Simulation summary

monoclinic LiPbBr<sub>3</sub> (P2<sub>1</sub>/m) by PBEsol => electron band mass 0.54 mₑ
monoclinic Y<sub>6</sub>PtS<sub>5</sub> (C2/m) by HSE06 => calculated electronic band gap 0.00 eV
monoclinic Ta<sub>2</sub>FeOsAl<sub>2</sub> (P2<sub>1</sub>/m) by r²SCAN => maximum local magnetic moment 2.46 μ_B, saturation magnetization 0.32 T, abs((N_↑ − N_↓)/(N_↑ + N_↓)) at E<sub>F</sub> 9 %, energy advantage of parallel spin alignment over the best alternative arrangement 37 meV per magnetic atom
LiTlUBr6 (P-31c) by r2SCAN+U => NN Li–Br separation 2.78 Å, NN U–Br separation 2.80 Å, NN Tl–Br separation 3.31 Å
orthorhombic La<sub>3</sub>Pt<sub>3</sub>Zn (Cmcm) by r²SCAN => DOS at E<sub>F</sub> with SOC 0.67 per eV per atom, SOC-corrected cohesive energy 5.13 eV atom⁻¹
monoclinic La<sub>2</sub>NH<sub>3</sub> (C2/m) by r²SCAN => Bader volume averaged over La sites 21.8 Å3, Bader volume averaged over N sites 18.6 Å3, Bader volume averaged over H sites 11.7 Å3
trigonal SnPbSi (P-3m1) by MACE-MPA-0 (machine-learned potential) (remark: without LO-TO splitting) => highest-frequency Γ mode without LO–TO splitting 320 cm⁻¹
trigonal AgAuF (P3m1) by r²SCAN => formation energy from the elements -0.70 eV atom⁻¹
monoclinic CsPdTc<sub>2</sub>O<sub>8</sub> (C2/m) by r²SCAN => saturation magnetization 0.053 T
rhombohedral LiCa<sub>2</sub>InCl<sub>6</sub> (R3) by HSE06 => calculated E<sub>g</sub> (direct) 4.32 eV, calculated band gap including spin-orbit coupling 4.25 eV
tetragonal ordered In<sub>0.5</sub>Ga<sub>0.5</sub>N (I-42d), V<sub>In</sub> center, μ<sub>i</sub> fixed by the host's decomposition phases by r2SCAN with HSE06 band edges (remark: further charges may be stable) => formation energy at the VBM for charge state +3 3.62 eV, formation energy at the VBM for charge state +2 4.56 eV, formation energy at the VBM for charge state +1 5.54 eV, formation energy at the VBM for charge state -1 7.26 eV, formation energy at the VBM for charge state -2 8.98 eV, formation energy at the VBM for charge state -3 10.84 eV
hexagonal TaGe (P-6m2) by MACE-MPA-0 (machine-learned potential) => formation energy from the elements -0.15 eV atom⁻¹